DFT results

1. WPt2 (Immm), W 4f core level, reference: tungsten, in space group 229: r²SCAN core-level binding energy referenced to the Fermi level 31.81 eV, XPS chemical shift 0.41 eV, initial-state contribution to the binding energy shift 0.74 eV, relaxation contribution to the binding energy shift -0.33 eV
2. Mo2RuB2 (Pnnm), Mo 3d core level, reference: molybdenum, in space group 229: r²SCAN core-level binding energy referenced to the Fermi level 227.98 eV, XPS chemical shift 0.08 eV, initial-state contribution to the binding energy shift 0.23 eV, relaxation contribution to the binding energy shift -0.15 eV
3. zirconium gallium nitride Zr4GaN2 (Cmcm), N 1s core-level photoemission, reference: TiN, in space group 225: r²SCAN core-level binding energy referenced to the Fermi level 397.12 eV, XPS chemical shift -0.05 eV, initial-state contribution to the binding energy shift -0.04 eV, relaxation contribution to the binding energy shift -0.01 eV
4. Ba3Ta5O15 (P4/mbm), Ba 3d core level, reference: barium, in space group 229: r²SCAN core-level binding energy referenced to the Fermi level 781.22 eV, XPS chemical shift 0.72 eV, initial-state contribution to the binding energy shift -0.79 eV, relaxation contribution to the binding energy shift 1.51 eV
5. BaPtZn3 intermetallic (Imma), Zn 2p core-level photoemission, reference: zinc, in space group 194: r²SCAN core-level binding energy referenced to the Fermi level 1021.42 eV, XPS chemical shift -0.38 eV, initial-state contribution to the binding energy shift -0.45 eV, relaxation contribution to the binding energy shift 0.06 eV
6. CuGe (P63/mmc), Cu 2p core level, reference: copper, in space group 225: r²SCAN core-level binding energy referenced to the Fermi level 933.54 eV, XPS chemical shift 0.84 eV, initial-state contribution to the binding energy shift 0.98 eV, relaxation contribution to the binding energy shift -0.13 eV
7. NbRu (P4/mmm), Ru 3d core level, reference: ruthenium, in space group 194: r²SCAN core-level binding energy referenced to the Fermi level 279.83 eV, XPS chemical shift -0.17 eV, initial-state contribution to the binding energy shift -0.11 eV, relaxation contribution to the binding energy shift -0.05 eV
8. Ca2Pd3AuIn2 (P3m1), Pd 3d core level, reference: palladium, in space group 225: r²SCAN core-level binding energy referenced to the Fermi level 336.11 eV, XPS chemical shift 1.03 eV, initial-state contribution to the binding energy shift 0.25 eV, relaxation contribution to the binding energy shift 0.78 eV